{"formula": "CsScS₂", "sg": "R-3m, rhombohedral", "xc": "LDA", "unit cell volume (hexagonal axes) [Å³]": 288.4, "number of formula units Z": 3}